DFT results

Cd2SSe (P3m1); PET-OMAD-S (machine-learned potential); unit-cell volume: 105.6 Å³; number of formula units Z: 1
GdIBr (P-3m1); r2SCAN+rVV10; cell volume V: 198.5 Å³; number of formula units Z: 2
L21 SnNi2Zr; WC; cell volume V: 242.4 Å³; number of formula units Z: 4
InPt4La (F-43m); PBEsol; volume of the unit cell (Z = 4): 445.1 Å³
Nb2CaO6 (P4_2/mnm); PBEsol; volume of the conventional unit cell: 224.9 Å³; number of formula units Z: 2; volume per atom: 12.50 Å³
PtMoHf2 (Fm-3m); PBEsol; cell volume: 278.1 Å³; number of atoms in the cell: 16
Nb8Mo (I4/mmm); r2SCAN; cell volume V (18 atoms): 318.7 Å³
ZnAg2GeSe3S (Cm); PBEsol; conventional cell volume (16 atoms): 372.9 Å³